First-principles data

1. orthorhombic (CO2)(TeF6) (No. 65): r2SCAN+rVV10 unit cell volume 278.4 Å³, number of atoms in the cell 20, volume per atom 13.92 Å³
2. orthorhombic MgCuZn (No. 74): DFT (r2SCAN) unit cell volume 178.2 Å³, number of formula units Z 4
3. α-Fe2O3 (R-3c): PBE+U unit cell volume (hexagonal axes) 313.5 Å³, number of formula units Z 6
4. orthorhombic Sc3In2N5 (No. 71): DFT (r2SCAN) unit cell volume 239.2 Å³, number of formula units Z 2
5. orthorhombic SrIrO3 (No. 63): DFT-PBEsol (remark: doubtful) unit cell volume (20 atoms) 241.2 Å³, volume per atom 12.06 Å³
6. tetragonal MoRh3Al2 (No. 123): DFT-PBEsol unit cell volume 80.97 Å³, number of atoms in the cell 6
7. monoclinic IrNiCu5 (No. 8): DFT (r2SCAN) unit cell volume 165.2 Å³, number of formula units Z 2
8. GaAl4N5 (Imm2): MACE-MPA-0+D3(BJ) (machine-learned potential) unit cell volume 213.0 Å³, number of atoms in the cell 20
9. monoclinic PdPtNi6Si8 (No. 6): DFT-PBEsol unit cell volume 201.1 Å³, number of formula units Z 1
10. orthorhombic BaCaNi2Ru2Ge4 (No. 21): DFT (r2SCAN) unit cell volume 376.9 Å³, number of formula units Z 2
11. triclinic Cd2Zn3Hg3S6Se2 (No. 1): MACE-MPA-0 (machine-learned potential) unit cell volume (16 atoms) 399.7 Å³
12. LiIrTe2 (P-3m1): hybrid DFT (HSE06) unit cell volume 86.77 Å³, number of atoms in the cell 4
13. famatinite-type InGa3P4 (No. 121): PET-OMAD-S (machine-learned potential) unit cell volume 341.4 Å³, number of formula units Z 2, volume per atom 21.34 Å³
14. TlBiF4 (Pmn21): DFT (r2SCAN) unit cell volume 198.1 Å³, number of formula units Z 2, volume per atom 16.51 Å³
15. MgCu2SiSe4 (I-42m): BEEF-vdW unit cell volume 368.8 Å³, number of atoms in the cell 16, volume per atom 23.05 Å³
16. Mn4Pt4BiSb3 (P-43m): PET-OMat-S (machine-learned potential) unit cell volume (12 atoms) 245.9 Å³
17. monoclinic MgCdHgTe3 (No. 8): DFT (LDA) unit cell volume 394.9 Å³, number of formula units Z 2, volume per atom 32.91 Å³
18. Rb6Si2O7 (P21/c): DFT (r2SCAN) unit cell volume (Z = 2) 573.3 Å³
19. rhombohedral As2FeGaO6 (No. 160): MACE-MPA-0 (machine-learned potential) (remark: not the ground state) unit cell volume (hexagonal axes, Z = 3) 408.7 Å³
20. monoclinic K2PbHfTe4 (No. 10): r2SCAN+rVV10 unit cell volume 276.0 Å³, number of atoms in the cell 8
21. Y2ZrTaAs2 (Immm): DFT (LDA) unit cell volume (Z = 2) 241.6 Å³, volume per atom 20.13 Å³
22. TaRuSb (F-43m): DFT (r2SCAN) unit cell volume (Z = 4) 233.0 Å³
23. rhombohedral Ta3NbS8 (No. 166): r2SCAN+rVV10 unit cell volume (hexagonal axes) 717.5 Å³, number of formula units Z 3
24. tetragonal PdCu6Au6Zn3 (No. 123): DFT (r2SCAN) unit cell volume 229.1 Å³, number of atoms in the cell 16
25. triclinic AgP4Br (No. 2): DFT (r2SCAN) unit cell volume 276.0 Å³, number of atoms in the cell 12
26. NaSO2 (P2/c): DFT-PBEsol unit cell volume (Z = 4) 241.3 Å³, volume per atom 15.08 Å³
27. orthorhombic Y2S2Se (No. 71): DFT (r2SCAN) unit cell volume (Z = 2) 276.3 Å³, volume per atom 27.63 Å³
28. MgPbS2 (P63mc): rVV10 unit cell volume 210.3 Å³, number of atoms in the cell 8, volume per atom 26.29 Å³
29. MgZnS2 (P-4m2): PET-OMat-S (machine-learned potential) unit cell volume (4 atoms) 86.57 Å³, volume per atom 21.64 Å³
30. trigonal Ga3Al5N7P (No. 156): PET-OMAD-S (machine-learned potential) unit cell volume 186.7 Å³, number of formula units Z 1, volume per atom 11.67 Å³
31. trigonal Ge7C (No. 156): GFN1-xTB (tight binding) unit cell volume 172.0 Å³, number of atoms in the cell 8
32. rhombohedral CoSCl6 (No. 148): DFT (r2SCAN) unit cell volume (hexagonal axes) 510.5 Å³, number of formula units Z 3